| compound | space group | case | method | remark | result |
|---|---|---|---|---|---|
| Pd2Ge(10-10)/GaAs(110) junction | - | - | r2SCAN+rVV10 | this method failed a lab check: work of separation | work of separation 1.56 J/m² |
| monoclinic Cl7 Nb3 O2 Ti1 | C2/c, no. 15 | - | r2SCAN+U | - | effective density of valence states at 300 K 1.2e+20 per cm³; distance to the next valence band of its spin 0.00 eV; distance to the valence top of the other spin 0.00 eV |
| monoclinic Au2 Mg1 Sn1 | Pm, no. 6 | - | DFT-r2SCAN | - | interband ε2 (3 eV) 7.6; interband ε2 (5 eV) 4.0 |
| monoclinic Ba2 Cr2 O13 Ti4 | C2/m, no. 12 | - | r2SCAN+U and HSE06 | - | static dielectric constant 22.0 |
| orthorhombic Hf1 O1 Zr2 | Pnna, no. 52 | - | DFT-r2SCAN | - | elastic constant (C44) 79.5 GPa; elastic constant (C55) 47.5 GPa; elastic constant (C66) 84.5 GPa |
| MnCoB | Pnma | (111) surface | DFT-r2SCAN | - | surface energy 2.66 J/m² |
| orthorhombic Ag1 Cd1 O4 Pb1 | Imma, no. 74 | - | DFT-r2SCAN | - | formation energy -0.79 eV per atom |
| monoclinic Al4 Mo1 | Cm, no. 8 | platinum at the aluminum position (Pt_{Al}) (site 4 of 7), 1 of 24 replaced | DFT-r2SCAN | - | substitution energy -0.95 eV |
| rhombohedral Al1 Ga2 Pd4 Sc1 | R-3m, no. 166 | - | DFT-PBEsol | - | density of states within about 0.2 eV of the Fermi level 0.419 states/eV per atom; shear modulus (Hill average) 39.18 GPa; Young's modulus (Hill average) 108.2 GPa; elastic constant C11 229.1 GPa; elastic constant C12 126.2 GPa; elastic constant C13 112.3 GPa |
| monoclinic zirconia | - | niobium–carbon defect pair (Nb_{Zr}–C_{O}) | DFT-r2SCAN | - | metastable transition level above valence band (+4/+3) 1.70 eV; metastable transition level above valence band (+3/+2) 1.83 eV; metastable transition level above valence band (+2/+1) 2.10 eV; metastable transition level above valence band (+1/0) 1.99 eV; metastable transition level above valence band (0/-1) 1.79 eV |
| tetragonal Al4 Hf2 Y1 | I4/mmm, no. 139 | - | rSCAN | doubtful: the average over energy may be far from the value at the Fermi level itself, and can even change the other way | density of states within about 0.2 eV of the Fermi level 0.702 states/eV per atom |
| tetragonal Ga1 Ir2 Zn1 (110) surface | P4/mmm, no. 123 | 6.4 Å thick layer | DFT-r2SCAN | - | density of states within about 0.2 eV of the Fermi level 0.561 states/eV per atom |